Simulation summary

crystal	symmetry	theory	charge-current spin polarization Pj [%]
rhombohedral U₃AgK₄S₈	R3̄m	r²SCAN+rVV10	100